Calculated properties

Calculations on monoclinic TaFeSr₂O₆ (P2₁/c) with r2SCAN+U yield a formation energy per atom of -3.02 eV atom⁻¹. With r2SCAN meta-GGA, we obtain for Zn2InGa2 (I4/mmm) a formation energy per atom of 0.05 eV atom⁻¹. With r2SCAN meta-GGA, we obtain for PbLaMgTaO6 (R3) a formation energy per atom of -2.94 eV atom⁻¹. With r2SCAN meta-GGA, we obtain for CaAg2SnS4 (I222) a formation energy per atom of -0.80 eV atom⁻¹. Calculations on tetragonal Cd₄RbP₃ (P4/mmm) with r2SCAN+rVV10 yield a formation energy per atom of -0.26 eV atom⁻¹. Calculations on hexagonal Al₆Ga₂Mn (P6̄2c) with DFT (PBEsol) yield a formation energy per atom of -0.03 eV atom⁻¹. With r2SCAN meta-GGA, we obtain for tetragonal CoTa₂ (I4/mcm) a formation energy per atom of -0.18 eV atom⁻¹. Calculations on a substitutionally disordered alloy of (CoₓFe₁₋ₓ)₂MnAl (x = 0.25) (Fm3̄m) with r2SCAN meta-GGA (remark: The cell didn't keep the structure that is given, since it was strained by 9%, so its values are those of a distorted form) yield a formation energy per atom of -0.14 eV atom⁻¹. Calculations on Cs3ScSb2Te6 (C2/m) with r2SCAN+rVV10 yield a formation energy per atom of -0.91 eV atom⁻¹. Calculations on BaHgO2 (R-3m) with r2SCAN meta-GGA yield a formation energy per atom of -1.78 eV atom⁻¹. With r2SCAN meta-GGA, we obtain for hexagonal Ni₂Si₃ (P6₃/mmc) a formation energy per atom of -0.39 eV atom⁻¹. With r2SCAN+U, we obtain for CuZnV2O6 (P-1) a formation energy per atom of -1.95 eV atom⁻¹. In the lab, ZnBr2 (I41/acd) shows a formation enthalpy of -328 kJ/mol (298 K). Calculations on ZnBr2 (I41/acd) with PBE0 (remark: it relaxed far from the starting structure) yield a formation energy per atom of -1.08 eV atom⁻¹. Calculations on orthorhombic PdYbO₃ (Cmcm) with r2SCAN meta-GGA yield a formation energy per atom of -1.91 eV atom⁻¹. With DFT-LDA, we obtain for orthorhombic Al₃Cu₂NiHfY₂ (Amm2) (remark: doubtful: it relaxed to a cell whose proportions differ from the given one's by over 8%) a formation energy per atom of -0.51 eV atom⁻¹. With PET-MAD-S 1.6+D3(BJ) (machine-learned potential), we obtain for trigonal ordered MgSe₀.₅Te₀.₅ (P3m1) a formation energy per atom of -1.24 eV atom⁻¹. Calculations on triclinic Li₂NaGe₃SeS₅ (P1̄) with HSEsol yield a formation energy per atom of -0.78 eV atom⁻¹. Calculations on triclinic Zr₂GeO₆ (P1̄) with r2SCAN meta-GGA yield a formation energy per atom of -3.10 eV atom⁻¹. With HSE06 hybrid DFT, we obtain for monoclinic SrPO₃F (strontium monofluorophosphate) (P2₁/c) a formation energy per atom of -3.00 eV atom⁻¹. With HSE06 hybrid DFT, we obtain for CaSc2O4 (Pnma) a formation energy per atom of -3.53 eV atom⁻¹. Calculations on rhombohedral K₃CO₃F (R3̄c) with r2SCAN meta-GGA yield a formation energy per atom of -2.17 eV atom⁻¹. Calculations on tetragonal IrLaSi (P4/nmm) with r2SCAN meta-GGA yield a formation energy per atom of -1.03 eV atom⁻¹. With r2SCAN meta-GGA, we obtain for monoclinic CeCs₃F₇ (Cm) a formation energy per atom of -3.50 eV atom⁻¹. With TM, we obtain for orthorhombic Rh₃Cr (Pmmn) (remark: doubtful: it includes the strain energy of another functional's geometry) a formation energy per atom of -0.07 eV atom⁻¹. In the lab, ZnAg2GeS4 (phase not stated) shows a formation enthalpy of -449.2 kJ/mol (298.15 K, from equilibrium with GeS, GeS2 and ZnS, extrapolated from about 500 K, EMF of galvanic cells). With DFT (PBEsol), we obtain for tetragonal ZnAg₂GeS₄ (I4̄2m) a formation energy per atom of -0.37 eV atom⁻¹. With r2SCAN meta-GGA, we obtain for orthorhombic Ba₃Li₂Si₂ (Pbcm) a formation energy per atom of -0.36 eV atom⁻¹. Calculations on orthorhombic Hg₂Ag₂KF₇ (Imm2) with r2SCAN meta-GGA yield a formation energy per atom of -1.64 eV atom⁻¹. Calculations on rhombohedral Ni₂FeTe₃ (R3̄c) with r2SCAN+rVV10 yield a formation energy per atom of -0.07 eV atom⁻¹. Calculations on AuAlTe2 (Cc) with r2SCAN+rVV10 yield a formation energy per atom of -0.30 eV atom⁻¹. Calculations on MoAs2 (Cmc21) with HSE06 hybrid DFT yield a formation energy per atom of -0.30 eV atom⁻¹. Calculations on orthorhombic IrZrHf₂N (Cmcm) with r2SCAN meta-GGA yield a formation energy per atom of -1.30 eV atom⁻¹. With DFT (PBEsol), we obtain for tetragonal Sn₂WO₆ (P4₂/mnm) a formation energy per atom of -1.79 eV atom⁻¹.